Computed values

Within PBE+U, Mn4ZnAlO8 in F-43m is found to have a volume of the conventional unit cell (56 atoms) of 624.4 Å³.

ordered Mg0.4Zn0.6S0.2Te0.8 in R3m, rhombohedral was studied in DFT-r2SCAN, where its volume of the conventional unit cell (hexagonal axes) equals 859.7 Å³ and its number of atoms in the cell equals 30.

Within r2SCAN+D4, ZrPtGe in Pnma is found to have a volume of the conventional unit cell of 204.1 Å³, a number of atoms in the cell of 12 and a volume per atom of 17.01 Å³.

Within MACE-MPA-0 (machine-learned potential), KNaLa2Sn4O12 in I4/mmm is found to have a volume of the conventional unit cell of 548.1 Å³, a number of formula units Z of 2 and a volume per atom of 13.70 Å³.

Within DFT-HSE06, K2CdBr3Cl in Cm is found to have a volume of the conventional unit cell (Z = 2) of 454.3 Å³.

Within r2SCAN+rVV10, Cr3Si-type Mo3Al is found to have a volume of the conventional unit cell (Z = 2) of 120.7 Å³ and a volume per atom of 15.08 Å³.

Within r2SCAN+U, Ra2YbPuO6 in Fm-3m, cubic is found to have a volume of the conventional unit cell of 662.4 Å³, a number of formula units Z of 4 and a volume per atom of 16.56 Å³.

CaCoOS in Cmc21 was studied in r2SCAN0, where its volume of the conventional unit cell (16 atoms) equals 273.2 Å³ and its volume per atom equals 17.07 Å³.

LiScS2 in Cm was studied in DFT-r2SCAN, where its volume of the conventional unit cell equals 717.2 Å³, its number of formula units Z equals 10 and its volume per atom equals 17.93 Å³.

Heusler Co2FeGa was studied in optB88-vdW, where its volume of the conventional unit cell equals 186.2 Å³, its number of formula units Z equals 4 and its volume per atom equals 11.64 Å³.

HgZnTe2 in R3m was studied in WC, where its volume of the conventional unit cell (hexagonal axes) equals 739.5 Å³ and its number of formula units Z equals 6.

Within DFT-PBE, NaSmSe2 in R-3m, rhombohedral is found to have a volume of the conventional unit cell (hexagonal axes) of 325.7 Å³ and a number of atoms in the cell of 12.

zirconium germanate in Cmmm, orthorhombic was studied in rigid-ion Morse (force field), where its volume of the conventional unit cell equals 132.7 Å³ and its number of formula units Z equals 2.

Within DFT-r2SCAN, TaAg3Pt in Cm is found to have a volume of the conventional unit cell (Z = 2) of 167.2 Å³.

Within DFT-PBEsol, K5CuO2Te in P4/mmm, tetragonal is found to have a volume of the conventional unit cell (9 atoms) of 253.8 Å³.

Within WC, h-BN-type magnesium oxide is found to have a volume of the conventional unit cell of 45.37 Å³ and a number of formula units Z of 2.

LiAu2In in Fm-3m, cubic was studied in DFT-r2SCAN, where its volume of the conventional unit cell equals 280.8 Å³, its number of formula units Z equals 4 and its volume per atom equals 17.55 Å³.

Within DFT-PBEsol, Y3GaSe2 in Immm, orthorhombic is found to have a volume of the conventional unit cell of 282.6 Å³ and a number of formula units Z of 2.

Cu8Si3CS12 in P1, triclinic was studied in B3LYP, where its volume of the conventional unit cell equals 468.5 Å³ and its number of formula units Z equals 1.

Fe3Al4 in I4/mmm, tetragonal was studied in DFT-r2SCAN, where its volume of the conventional unit cell equals 178.1 Å³, its number of atoms in the cell equals 14 and its volume per atom equals 12.72 Å³.

Within DFT-PBEsol, PtAuAl2 in P2_1/c, monoclinic (remark: doubtful: it relaxed to a cell whose proportions differ from the given one's by over 8%) is found to have a volume of the conventional unit cell of 259.3 Å³ and a number of formula units Z of 4.

Within DFT-r2SCAN, potassium beryllium phosphate in Pna2_1, orthorhombic is found to have a volume of the conventional unit cell (Z = 4) of 349.7 Å³ and a volume per atom of 12.49 Å³.

Within r2SCAN+rVV10, magnesium germanium nitride in I-42d, tetragonal is found to have a volume of the conventional unit cell of 186.6 Å³ and a number of formula units Z of 4.

alpha-bismuth triborate in C2, monoclinic was studied in DFT-PBE, where its volume of the conventional unit cell (20 atoms) equals 248.6 Å³ and its volume per atom equals 12.43 Å³.

Ba8Sn4S15 in Pca2_1, orthorhombic was studied in r2SCANh, where its volume of the conventional unit cell equals 6353 Å³ and its number of atoms in the cell equals 216.

Within MACE-MPA-0 (machine-learned potential), Cu3AsSeS3 in Ama2, orthorhombic is found to have a volume of the conventional unit cell of 622.2 Å³ and a number of atoms in the cell of 32.

Within DFT-PBEsol, B2 YIr is found to have a volume of the conventional unit cell (2 atoms) of 38.74 Å³.

Within r2SCAN+rVV10, CdAl2SiAs4 in I-42m, tetragonal is found to have a volume of the conventional unit cell of 370.2 Å³, a number of formula units Z of 2 and a volume per atom of 23.14 Å³.

boron nitride in P-6m2, hexagonal was studied in DFT-r2SCAN, where its volume of the conventional unit cell (4 atoms) equals 37.20 Å³.

Na4CO4 in I-42m, tetragonal was studied in DFT-HSE06, where its volume of the conventional unit cell (18 atoms) equals 208.8 Å³ and its volume per atom equals 11.60 Å³.

Within DFT-r2SCAN, BaLu2O4 in Fd-3m, cubic is found to have a volume of the conventional unit cell (56 atoms) of 937.4 Å³.

Within DFT-PBEsol, cadmium germanium phosphide in P-4m2, tetragonal is found to have a volume of the conventional unit cell (4 atoms) of 88.78 Å³.